formula & space group & method & result \\
\hline
Ba5VN5 & C2/m & r2SCAN+rVV10 & formation energy relative to the convex hull 22 meV/atom; atomisation energy per atom 4.67 eV atom⁻¹; D(E$_{F}$) 0.10 per eV per atom; unenhanced Sommerfeld coefficient γ 2.5 mJ/(mol K²); theoretical density 4.90 g/cm^3 \\
Dy$_{2}$FeC$_{4}$ & No. 72 & r²SCAN & formation energy relative to the convex hull 0.0 meV/atom; D(E$_{F}$) 0.03 per eV per atom; unenhanced Sommerfeld coefficient γ 0.56 mJ/(mol K²); theoretical density 7.95 g/cm^3; total magnetization excluding 4f moments 0.00 μB per formula unit \\